Calculated properties

vdW-DF-cx run on PdSn [No. 191], same cell size and shape as AgSn (remark: doubtful) finished: density of electronic states g(E) within roughly 0.2 eV on either side of the Fermi level = 0.732 states/eV per atom
GGA-PBEsol run on Sn2Si2CGe3 [Cmm2], +3% shear strain between [001] and [010] finished: density of electronic states g(E) within roughly 0.2 eV on either side of the Fermi level = 0.213 states/eV per atom, energy relative to the unstrained structure = 2.458 meV/atom, shearing stress (τ) = 1.207 GPa
rev-vdW-DF2 run on Zr3SSe2Te3 [No. 156] finished: density of electronic states g(E) within roughly 0.2 eV on either side of the Fermi level = 0.267 states/eV per atom
GGA-PBEsol run on Ni3Al [No. 225] finished: density of electronic states g(E) within roughly 0.2 eV on either side of the Fermi level = 0.726 states/eV per atom, mean Fermi speed = 2.967 10⁵ m/s
r²SCAN run on Ti2W3 [No. 166] finished: density of electronic states g(E) within roughly 0.2 eV on either side of the Fermi level = 1.068 states/eV per atom, unscreened plasma energy averaged over polarisation directions = 4.873 eV, unscreened plasma energy in the basal plane = 4.801 eV, Drude plasma energy ħω_p along the c axis = 5.014 eV, bulk resistivity × MFP, directional mean = 8.149 10⁻¹⁶ Ω m², basal-plane resistivity scaling figure of merit (ρ0λ) = 8.344 10⁻¹⁶ Ω m²
r²SCAN run on Zr2WGe2Si4 [No. 21], same cell size and shape as Ta2WGe2Si4 finished: density of electronic states g(E) within roughly 0.2 eV on either side of the Fermi level = 0.213 states/eV per atom
GGA-PBEsol run on Ba3ScO [Pm-3m] finished: density of electronic states g(E) within roughly 0.2 eV on either side of the Fermi level = 1.703 states/eV per atom, polycrystalline shear modulus in the Voigt-Reuss-Hill approximation = 15.64 GPa, isotropic Young's modulus in the Voigt–Reuss–Hill (VRH) scheme = 39.85 GPa, stiffness matrix element C11 = 42.69 GPa, stiffness matrix element C12 = 22.72 GPa, stiffness matrix element C44 = 21.13 GPa
HSE03 run on Fe2CoGe [No. 123] finished: density of electronic states g(E) within roughly 0.2 eV on either side of the Fermi level = 0.287 states/eV per atom, spin polarization ratio near the Fermi energy = -15.58 %, largest local magnetic moment (spin contribution) = 3.209 Bohr magnetons
HSE run on RbAgAlF6 [C2] finished: density of electronic states g(E) within roughly 0.2 eV on either side of the Fermi level = 0.545 states/eV per atom
optB86b-vdW run on NaFeTiS4 [No. 8], at a pressure of 2.5 GPa finished: density of electronic states g(E) within roughly 0.2 eV on either side of the Fermi level = 0.473 states/eV per atom, spin polarization ratio near the Fermi energy = -68.13 %, largest local magnetic moment (spin contribution) = 0.832 Bohr magnetons
GGA-PBEsol run on NbIrLi [P-62m] (remark: doubtful) finished: density of electronic states g(E) within roughly 0.2 eV on either side of the Fermi level = 0.771 states/eV per atom
r²SCAN+SOC run on NbW2Mo(0 1 0) surface [No. 71], film thickness 4.5 Å finished: density of electronic states g(E) within roughly 0.2 eV on either side of the Fermi level = 1.103 states/eV per atom